Calculated properties

Q: What does r2SCAN+rVV10 give for HgCdTe2 [Pmn21]?
A: The constant-volume heat capacity (Cv, 50 K) is 57.6 J/(mol K), the constant-volume heat capacity (Cv, 100 K) is 84.0 J/(mol K), the constant-volume heat capacity (Cv, 200 K) is 95.2 J/(mol K), the constant-volume heat capacity (Cv, 298 K) is 97.6 J/(mol K), the constant-volume heat capacity (Cv, 600 K) is 99.2 J/(mol K) and the constant-volume heat capacity (Cv, 1000 K) is 99.6 J/(mol K).

Task: estimate the r2SCAN result for Ca3C3Se [P-6m2].
Answer: constant-volume heat capacity (Cv, 50 K) 34.3 J/(mol K), constant-volume heat capacity (Cv, 100 K) 82.6 J/(mol K), constant-volume heat capacity (Cv, 200 K) 122.5 J/(mol K), constant-volume heat capacity (Cv, 298 K) 137.9 J/(mol K), constant-volume heat capacity (Cv, 600 K) 158.9 J/(mol K) and constant-volume heat capacity (Cv, 1000 K) 167.3 J/(mol K)